Computed values

Task: estimate the r2SCAN+rVV10 result for Sc6IrCo5(010) (space group Cmmm, no. 65) (6.6 Å thin film).
Answer: WF 4.2 eV

Q: What does r2SCAN give for Y3InTe6(001) (space group I41/amd, no. 141)?
A: The surface ionisation energy is 5.4 eV.

Q: What does r2SCAN + SOC give for holes in Cu2ZnSiSe3S (space group Cm, no. 8) (remark: The undoped crystal's own electrons and holes change the coefficient by 10 μV/K or more up to 10¹⁸ per cm³ at 900 K, and the second set's often at heavier doping and lower temperature too. Those values hang on the gap, and on giving electrons and holes the same relaxation time. r2SCAN usually makes a gap too narrow. HSE06 gives these bands a gap of 1.75 eV)?
A: The Seebeck coefficient S at T = 300 K and doping concentration 1e+18 cm⁻³ is 529 μV/K, the Seebeck coefficient S at T = 300 K and doping concentration 1e+19 cm⁻³ is 336 μV/K, the Seebeck coefficient S at T = 300 K and doping concentration 1e+20 cm⁻³ is 169 μV/K and the Seebeck coefficient S at T = 300 K and doping concentration 1e+21 cm⁻³ is 82 μV/K.

Q: What does r2SCAN+DMFT at 600 K with a fixed double counting give for L10 NiPt (space group P4/mmm, no. 123) (double counting: fixed, kelvin: 600)?
A: The magnetic-ion PDOS normalized to the total DOS at the poorer DMFT gap edge (0 when the gap is absent or determined by a wide band) is 0.00 %.

Q: What does r2SCAN+U give for double perovskite Ba2MgMoO6?
A: The incompressibility is 134 GPa.

Q: What does PBEsol give for SnGe4SSe4 (space group R3m, no. 160) (uniaxial strain ∥ [0001]: -1%) (remark: doubtful: it relaxed to a cell whose proportions differ from the given one's by over 8%)?
A: The strain energy is 0.304 meV per atom and the uniaxial tensile stress (negative in compression) is -0.449 GPa.

Task: estimate the r2SCAN result for Cd2OS(30-1) (space group Cm, no. 8) (top layer OS (out of CdO2S2), then 2 Cd, from the bulk band edges).
Answer: surface electron affinity 5.5 eV

Q: What does HSE06 give for Mg vacancy in MgHgO2 (space group R-3m) (remark: further charges may be stable)?
A: The (+1/0) level's depth below the conduction band minimum is 2.58 eV, the (-1/-2) level relative to the valence band maximum is 1.32 eV and the (-1/-2) level's depth below the conduction band minimum is 1.89 eV.